We ran r2SCAN+rVV10 on Pt$_{5}$Se$_{4}$(001) grown on Ag$_{3}$Sn(100) and found that its work of separation (WoS) is 1.31 J/m^2, its closest atomic contact across the interface is 2.65 Å and its work function of the film minus that of the substrate is 0.848 eV.